According to HSE06 fit to orders, Monte Carlo, Ni3Fe6TeO15 (R3c) (transition: Néel) has a Néel point from a fit to magnetic orders with the HSE06 hybrid functional of 548 K.